Computed values

Compound, Symmetry, Functional, Result
LaCu2Sb2, P4/nmm, r2SCAN, conventional cell volume (10 atoms) 219.5 Å³; volume per atom 21.95 Å³
Hg2W3MoSe6S2, "P-3m1, no. 164", r2SCAN+rVV10, conventional cell volume 1178 Å³; number of atoms in the cell 56
C22H36CuN6O12, "P-1, no. 2", r2SCAN+rVV10, conventional cell volume (Z = 1) 634.5 Å³
Mg6SeSTe4, "C2/m, no. 12", r2SCAN+rVV10, conventional cell volume 565.2 Å³; number of atoms in the cell 24
ScAsO4, P2/c, PBEsol, conventional cell volume 123.5 Å³; number of formula units Z 2
CsAuF4 (cesium tetrafluoroaurate(III)), "Immm, no. 71", BEEF-vdW, conventional cell volume (Z = 4) 520.1 Å³
MAX-phase Zr2InN, -, r2SCAN+SOC, conventional cell volume (8 atoms) 139.7 Å³
Ce4NiSb4, "I-42m, no. 121", r2SCAN, conventional cell volume 548.5 Å³; number of atoms in the cell 18
FeB2O3F2, "Cm, no. 8", r2SCAN+U, conventional cell volume 161.1 Å³; number of formula units Z 2
NbSiC2, "Pm, no. 6", r2SCAN, conventional cell volume (20 atoms) 245.4 Å³
Pb4HgSeTe4, "I4mm, no. 107", PET-OMAD-S (machine-learned potential), conventional cell volume (20 atoms) 625.3 Å³; volume per atom 31.26 Å³
Cu2AlBr8, "P-1, no. 2", r2SCAN+rVV10, conventional cell volume 289.1 Å³; number of formula units Z 1
Li2BaGeS4, "I-42m, no. 121", HSE06, conventional cell volume 360.3 Å³; number of formula units Z 2
LiTaO3, Pm-3m, AM05, conventional cell volume 60.80 Å³; number of atoms in the cell 5
LuScO3 (lutetium scandium oxide), "Pnma, no. 62", HSE06, conventional cell volume (20 atoms) 238.6 Å³; volume per atom 11.93 Å³
K2PdH3Br, "Amm2, no. 38", PET-OMat-S (machine-learned potential), conventional cell volume (14 atoms) 282.0 Å³; volume per atom 20.14 Å³